Calculated properties

formula; space group; theory; result
RbLaO2; R-3m, rhombohedral; r²SCAN; distance to the next valence band 0.00 eV
BN; P63/mmc, hexagonal; r2SCAN+rVV10; "electron density of states mass 1.6 m_e; effective density of conduction states at 300 K 5.1e+19 per cm³; distance to the next conduction band 1.89 eV; hole mass 0.89 m_e; hole density of states mass 1.5 m_e; effective density of valence states at 300 K 4.5e+19 per cm³"